First-principles data

Hf$_3$Ru$_3$BP$_2$ (No. 189)
functional: PBEsol+DMFT
electronic heat capacity coefficient γ: 8.451 mJ/(mol K²)

Mo$_2$O$_3$ (No. 167)
functional: PBEsol+DMFT
electronic heat capacity coefficient γ: 1.245 mJ/(mol K²)

Hf$_3$Ti$_3$Te$_4$Se$_2$ (No. 155), (1+1) SL
functional: PBEsol+DMFT
electronic heat capacity coefficient γ: 4.78 mJ/(mol K²)

CrB (No. 194)
functional: PBEsol+DMFT
electronic heat capacity coefficient γ: 4.138 mJ/(mol K²)